First-principles data

crystal; space group; system; lab value; theory; remark; result
PtP2O7; P21/c; -; -; r2SCAN; -; "mean on site force constant (Pt) 726 N/m; mean on site force constant (P) 961 N/m; mean on site force constant (O) 385 N/m"
a-N48.8Si51.2 (3.1 g/cc); -; -; -; r2SCAN+rVV10; "a learned potential made the glass; this method failed its lab check; its conductivities tend to be low"; "Allen-Feldman thermal conductivity (100 K) 0.499 W/(m K); Allen-Feldman thermal conductivity (150 K) 0.797 W/(m K); Allen-Feldman thermal conductivity (200 K) 1.02 W/(m K); Allen-Feldman thermal conductivity (250 K) 1.17 W/(m K); Allen-Feldman thermal conductivity (400 K) 1.43 W/(m K); Allen-Feldman thermal conductivity (500 K) 1.51 W/(m K)"
Nb36NiSr5O96; Pm; -; -; r2SCAN; the magnetic order is undecided; "largest atomic moment 1.57 μB; magnetisation 0.01 T"
Al5AgLa; P4/mmm; -; -; r2SCAN; -; mean interband ε2 from 800 to 2500 nm 35
MoWMg2N4; P-6m2; -; -; r2SCAN; -; "electron density of states mass 2.3 m_e; effective density of conduction states at 300 K 8.5e+19 per cm³; distance to the next conduction band 0.63 eV; hole mass 0.42 m_e; hole density of states mass 0.48 m_e; effective density of valence states at 300 K 8.3e+18 per cm³"
Sc4CoRh3; P4/mmm; -; -; r2SCAN + spin-orbit coupling; -; "orbital moments (spins along c, Co) 0.039 μB; orbital moments (spins along a, Co) 0.039 μB"
PdTi; P4/nmm; -; -; WC; doubtful: it includes the strain energy of another functional's geometry; formation energy -0.54 eV per atom
Ga2PtRhSr; I-4m2; -; -; r2SCAN; -; "width of hyperbolic range 0.00 eV; mean interband ε2 from 800 to 2500 nm 27"
perovskite SnCdO3; -; -; a = 7.8 Å (perovskite, monoclinic pseudocubic cell, 8 formula units, on the paper's own axes), density = 7.615 g/cm³ (perovskite type, X-ray cell volume); r2SCAN; -; "lattice constant a 5.616 Å; lattice constant b 7.921 Å; lattice constant c 5.491 Å; density 7.591 g/cm³; mean distance to the nearest neighbour 2.106 Å"
Sc5CS4; I4/mmm; -; -; r2SCAN; -; "wavelength (dip in reflectance) 450 nm; reflectance (dip in reflectance) 20 %"
stillwellite-type BaBAsO5; -; -; -; r2SCAN; -; "largest shear thickness coupling k2 0.9 %; largest clamped film e31f 0.27 C/m²; largest harvesting figure 0.9 GPa"
ZnGaAsS; R3m; Ga vacancy, in the growth that favours it most; -; r2SCAN with HSE06 band edges; further charges may be stable; formation energy with Fermi level in mid gap 2.19 eV
AgRb2Cl2F2; I4/mmm; -; -; r2SCAN; -; "plasma frequency 1.61 eV; rms Fermi velocity 4.53 ×10⁵ m/s; resistivity times mean free path 88.6 ×10⁻¹⁶ Ω m²; lowest plasma frequency 0.28 eV; highest plasma frequency 1.96 eV; resistivity times mean free path along best axis 59.8 ×10⁻¹⁶ Ω m²"
Ga3CuTi5; P63/mcm; -; -; r2SCAN; -; "electrons per atom (filled shells, Ga 4p) 2.6; band centre from the Fermi level (filled shells, Ga 4p) -2.34 eV"
SnAu6Mg2; C2/m; -; -; r2SCAN; -; "permittivity at 633 nm (ε1) -15; permittivity at 633 nm (ε2) 17"
tetragonal double perovskite TaYBa2O6; -; -; -; r2SCAN; -; "strongest infrared line 525 cm-1; strongest infrared line's intensity 2754 km/mol; total infrared intensity 11685 km/mol; highest polar longitudinal frequency 691 cm-1"
PdFe3O; Pm-3m; on the lattice of Fe3PdN; -; PBEsol; -; magnetic moment 1.56 μB per atom
Nb5Si4; Pnma; -; -; r2SCAN; -; formation energy -0.65 eV per atom
Hf3Lu4O12; P-1; -; -; r2SCAN; -; "elastic constant (C24) 9.0 GPa; elastic constant (C25) -12.7 GPa; elastic constant (C26) 1.8 GPa; elastic constant (C34) 2.5 GPa; elastic constant (C35) 22.0 GPa; elastic constant (C36) -15.9 GPa"
monolayer MoSeS stacked on monolayer PtSeS; -; -; -; r2SCAN+rVV10; -; "binding energy 16.1 meV/Å²; spacing 3.34 Å; interface dipole -0.0377 eV"
La12Ga6C; R-3; -; -; r2SCAN; -; "mean Bader charge (La) 1.02 e; mean Bader charge (Ga) -1.71 e; mean Bader charge (C) -1.96 e"
Si3Ge (112) [P-4m2] [diamond structure (110)] on AlInP2 (112) [P-4m2] [zincblende (110)]; -; -; -; r2SCAN+rVV10; not checked against measurements; "valence offset (film less substrate) 0.66 eV; conduction offset (film less substrate) -0.69 eV"
P63/mmc TiSe(10-10) on P-3m1 HfSe2(0001); -; -; -; r2SCAN+rVV10; this method failed a lab check: work of separation; work of separation 0.32 J/m²
MnTi2GeO6; P1; -; -; r2SCAN+U; -; volume 12.2 Å³ per atom